Within r²SCAN shifted to the HSE06 gap, CsZr2As3O12 (R-3c) is found to have an absorption threshold for vertical transitions at α = 1 μm⁻¹ of 6.67 eV, a calculated excess of the optical onset over the energy gap of 0.06 eV, an absorption threshold for vertical transitions at α = 10 μm⁻¹ of 6.75 eV, an α_dir(589 nm) of 0.00 per μm and a photovoltaic efficiency limit of a 0.5 μm film from direct optical transitions of 0.0 %.